PET-OMat-S (machine-learned potential) run on C3 Ta2 V1 in P-3m1 finished: volume of the unit cell (6 atoms) = 63.19 Å³
PBE+D2 run on Mg2CdZnSe4 in P4mm finished: volume of the unit cell (8 atoms) = 164.5 Å³, volume per atom = 20.56 Å³